Simulation summary

CoPd8 (I4/mmm) / DFT-r2SCAN / resistivity times mean free path along worst axis: 8.61 ×10⁻¹⁶ Ω m² / spin polarisation of current: 26 %